compound	space group	functional	result
Cu2SSiTe3Zn	Cm	PET-MAD-S 1.6 (machine-learned potential)	volume of the unit cell (16 atoms) 387.3 Å³
B2 GaIr	-	r2SCAN	volume of the unit cell (2 atoms) 27.80 Å³; volume per atom 13.90 Å³
KGeBr3	P213	r²SCAN+rVV10	volume of the unit cell 724.0 Å³; number of atoms in the cell 20; volume per atom 36.20 Å³
Ca2MnSi3	P6/mmm	PBE	volume of the unit cell (12 atoms) 314.9 Å³; volume per atom 26.24 Å³
O7Sn2Sr3	Cmcm	r2SCAN	volume of the unit cell 681.6 Å³; number of formula units Z 4; volume per atom 14.20 Å³
Li6MgV3O3H6F23	R3	HSE06	volume of the unit cell (hexagonal axes) 3187 Å³; number of atoms in the cell 126; volume per atom 25.29 Å³
Hg2S3SeZn2	C2	HSE06	volume of the unit cell 376.2 Å³; number of atoms in the cell 16
BaCaO6Zr2	Amm2	SevenNet-0 (machine-learned potential)	volume of the unit cell 301.1 Å³; number of atoms in the cell 20; volume per atom 15.05 Å³
lithium orthoniobate (Li3NbO4)	C2/m	optPBE-vdW	volume of the unit cell 152.2 Å³; number of atoms in the cell 16; volume per atom 9.515 Å³
Ag2YZn	Cmcm	r2SCAN	volume of the unit cell 324.0 Å³; number of atoms in the cell 16; volume per atom 20.25 Å³
MgPb2S2Se	I4/mmm	HSE06	volume of the unit cell (12 atoms) 297.9 Å³
AsCo2SbTe2	P2_1	HSE06	volume of the unit cell 227.3 Å³; number of formula units Z 2
GeNiV	P4/nmm	r2SCAN	volume of the unit cell 77.44 Å³; number of atoms in the cell 6
cubic silver oxide	-	PBEsol	volume of the unit cell 105.4 Å³; number of formula units Z 2
LiMnO5S	Cc	r2SCAN	volume of the unit cell (32 atoms) 353.0 Å³; volume per atom 11.03 Å³
HfRu6Sc5	Immm	r2SCAN	volume of the unit cell (Z = 2) 392.6 Å³
cubic potassium tantalate	-	HSE06	volume of the unit cell (Z = 1) 63.35 Å³; volume per atom 12.67 Å³
S8Sn3Zr	R-3m	PBE	volume of the unit cell (hexagonal axes, 36 atoms) 880.3 Å³; volume per atom 24.45 Å³
cubic Laves phase V2Zr	-	revPBE+D3	volume of the unit cell (24 atoms) 372.0 Å³
CsNaO	P4/nmm	r²SCAN+rVV10	volume of the unit cell (6 atoms) 122.7 Å³
platinum difluoride (PtF2)	P4_2/mnm	PBEsol	volume of the unit cell (6 atoms) 82.92 Å³
cubic perovskite cesium germanium bromide	-	AM05	volume of the unit cell 169.6 Å³; number of atoms in the cell 5
Ag2STe	Cmc2_1	mBEEF	volume of the unit cell 409.7 Å³; number of atoms in the cell 16
half-Heusler NbRuSb	-	PBEsol	volume of the unit cell 229.8 Å³; number of formula units Z 4
CoNb4RuTa4	Cmmm	PET-OMat-S (machine-learned potential)	volume of the unit cell (Z = 2) 340.9 Å³
Ba2InSr	P4/mmm	HISS+SOC	volume of the unit cell 203.7 Å³; number of atoms in the cell 4
Ga4InN5	P2_1	HSE06	volume of the unit cell 241.8 Å³; number of formula units Z 2
GeNi8SiY2	Immm	r2SCAN	volume of the unit cell 324.7 Å³; number of atoms in the cell 24
Si5Ge3	P-43m	SevenNet-0 (machine-learned potential)	volume of the unit cell 172.1 Å³; number of formula units Z 1
C2MoTa	R3m	PBEsol	volume of the unit cell (hexagonal axes, 12 atoms) 157.5 Å³
BiSb7Te12	R3m	PET-OMAD-S+D3(BJ) (machine-learned potential)	volume of the unit cell (hexagonal axes, 60 atoms) 1791 Å³
Al2GaIn2N5	R3m	r²SCAN+D3(BJ)-ATM	volume of the unit cell (hexagonal axes) 375.8 Å³; number of formula units Z 3